rock-salt CoO in Fm-3m | HSE06 | net moment per formula unit 0.00 μB
CsCrOF3 in Pbam | PBE+U | magnetic moment per formula unit 0.00 μB
Li3Pd3InGa2Ge3 in Pbam | r2SCAN | net moment 0.00 μB/formula unit
EuPdCdZn in F-43m | PBEsol (remark: another spin order may be lower) | total spin moment 6.91 μB/formula unit
HfZrO2 in P-6 | r2SCAN | magnetic moment 0.00 μB/formula unit
Os2CoGe in F-43m | WC (remark: another spin order may be lower) | total magnetic moment 1.72 μB/formula unit
tohdite (Al5O7(OH)) | HSE06 | magnetic moment 0.00 μB per formula unit
LuTe (lutetium monotelluride) in P-6m2 | r2SCAN+rVV10 (remark: the magnetic order is undecided) | magnetic moment 0.79 μB/formula unit
VHf2S6 in P-31m | rVV10 (remark: another spin order may be lower) | net magnetic moment 1.00 μB/formula unit
Pa3AsN4 in Cmcm | r2SCAN | magnetic moment 0.00 μB/formula unit
YAuO2 in R-3m | HSE06 | total magnetic moment per formula unit 0.00 μB
HfNbCo2 in Fm-3m | r2SCAN | net moment per formula unit 3.06 μB
MnNiCuGe in F-43m | r2SCAN | magnetic moment 4.10 μB per formula unit
Eu2GeP2 in Ibam | PBE+U (remark: another spin order may be lower) | magnetic moment 14.31 μB per formula unit
Ta3W2Mo4 in P-3m1 | r2SCAN+rVV10 | total magnetic moment 0.00 μB per formula unit
Cu2SnTe2S in Cmc21 | r2SCAN | total magnetic moment 0.00 μB per formula unit